Simulation summary

Q: What does r2SCAN give for MgPdAgZn (space group F4̄3m, No. 216)?
A: The CIELAB lightness is 95, the CIELAB a* (+ red, − green) is -8, the CIE 1976 b* coordinate is 41 and the CIELAB chroma is 41.

Task: estimate the r2SCAN result for MgZnSnO₄ (space group Imma, No. 74) (at a temperature of 300 K).
Answer: lattice thermal conductivity κL 20 W m-1 K-1, lattice thermal conductivity κ_pure of isotopically pure material 21 W m-1 K-1, κ_lat (grain size 100 nm) 9.0 W m-1 K-1, lattice contribution to the thermal diffusivity 7.3 mm²/s, isochoric heat capacity Cv 2.74 MJ/(m³ K) and anharmonic phonon linewidth as a percentage of phonon frequency (weighted by heat capacity) 1.2

Task: estimate the r²SCAN+rVV10 result for Zn₂InCrS₅ (space group Pm, No. 6).
Answer: theoretical minimum direct band gap 1.57 eV

Q: What does r2SCAN give for Sc3Rh4Cu (space group P4/mmm)?
A: The mass per unit volume is 8.20 g/cm³, the E_hull (compound itself excluded from the hull) is 30 meV per atom, the E_coh per atom is 5.53 eV/atom and the DOS(EF) is 0.42 per eV per atom.

Q: What does r2SCAN give for Y₈C₃OSe₄ (space group R3̄m, No. 166)?
A: The electron-phonon coupling strength is 0.32, the relative contribution of the three lowest phonon branches to λ is 7 %, the SC transition temperature (Tc) is 0.00 K, the anisotropic superconducting transition temperature is 0.00 K, the renormalized Sommerfeld coefficient γ0(1 + λep) is 13 mJ/(K² mol of formula units) and the N(EF) for both spins is 0.26 per eV per atom.

Q: What does r2SCAN give for Sc₃Pd₄P₄ (space group Immm, No. 71)?
A: The ρλ figure of merit along the worst transport axis is 88.3 ×10⁻¹⁶ Ω m².

Task: estimate the r²SCAN+rVV10 result for Na₂SnSe₃ (space group P2₁/c, No. 14).
Answer: mh* (∥ c) 0.48 mₑ, hole effective mass along b 1.6 mₑ and hole effective mass along a* 2.5 mₑ

Task: estimate the r²SCAN+U result for Sr₂MnV₂O₈(OH) (space group P2₁, No. 4).
Answer: formation energy from the elements -2.63 eV/atom

Q: What does r²SCAN+rVV10 give for Cu2ZnGeTe4 (space group I-4)?
A: The per-axis rms displacement of Cu atoms from equilibrium at 298 K is 0.125 Å, the per-axis rms displacement of Zn atoms from equilibrium at 298 K is 0.122 Å, the per-axis rms displacement of Ge atoms from equilibrium at 298 K is 0.100 Å and the per-axis rms displacement of Te atoms from equilibrium at 298 K is 0.103 Å.

Q: What does r2SCAN give for YB₃O₆ (space group Pbcn, No. 60) (temperature: 300)?
A: The κL along the highest-κ direction at 300 K (r2SCAN, BTE) is 9.26 W m-1 K-1, the directionally averaged lattice thermal conductivity κl at 300 K for a monoisotopic composition (Peierls–Boltzmann equation, r2SCAN) is 6.12 W m-1 K-1, the proportion of heat-carrying phonon scattering due to four-phonon interactions in an r2SCAN BTE calculation at 300 K is 8.0 %, the phonon MFP at 50% of cumulative κL at 300 K from the Boltzmann transport equation with r2SCAN is 14.2 nm, the lattice thermal conductivity κa at 300 K from r2SCAN BTE calculations is 3.77 W m-1 K-1 and the κ_lat,b (300 K, BTE, r2SCAN) is 4.73 W m-1 K-1.

Task: estimate the r²SCAN+U result for Ba₄MnRuO₈ (space group Cmmm, No. 65).
Answer: formation energy from the elements -2.55 eV/atom

Q: What does PBEsol + spin-orbit coupling give for Sb₂Te (space group Cmcm, No. 63)?
A: The superconducting gap Δ is 0.69 meV, the relative variation of the superconducting energy gap Δ is 23 %, the London penetration length is 37 nm, the superconducting coherence length is 170 nm, the renormalized Sommerfeld coefficient γ0(1 + λep) is 7.4 mJ/(K² mol of formula units) and the N(EF) for both spins is 0.56 per eV per atom.